Computed values

Calculations on ZrNbW (space group No. 74) with BEEF-vdW yield a conventional cell volume of 233.9 Å³ and a number of atoms in the cell of 12.

Calculations on Hf3B4C (space group R-3m) with r2SCAN+rVV10 yield a conventional cell volume (hexagonal axes, Z = 3) of 251.8 Å³.

With rev-vdW-DF2, we obtain for Ba2CaWO6 (space group C2/m) a conventional cell volume of 300.5 Å³ and a number of atoms in the cell of 20.

Calculations on Mg2GdPt9 (space group P4/mbm) with PBE+U yield a conventional cell volume of 427.9 Å³ and a number of atoms in the cell of 24.